Ni4La3P4O2(1013) slab (I4/mmm), top layer NiP (out of Ni2P2O), then NiP (out of Ni2P2O), La, NiP (out of Ni2P2O), NiP (out of Ni2P2O), La, Ni2P2 (out of Ni2P2O), Ni2P2 (out of Ni2P2O) and La / DFT-r2SCAN / electron work function 4.01 eV